Computed values

Formula  Symmetry  System  Method  Remark  Result
a-Te-Sb-Se (20 at.% Sb and 14 at.% Se, balance Te)  -  -  r2SCAN+rVV10  a learned potential made the glass  density 5.71 g/cm3
monoclinic ZrO2  P21/c  F on O's site next to a vacancy of Zr  HSE  the host may rearrange around F_O–v_Zr(+1); F_O–v_Zr can rearrange into a lower defect; the host may rearrange around v_Zr(0); v_Zr can rearrange into a lower defect  complex binding energy (F_{O}^{+} + Vac_{Zr}^{0} → (F_{O}–Vac_{Zr})^{+}, energy released on pairing) 0.40 eV